Computed values

AlGa2Sc in #123 / DFT (r2SCAN) / elastic shear modulus: 57 GPa / elastic modulus (E): 140 GPa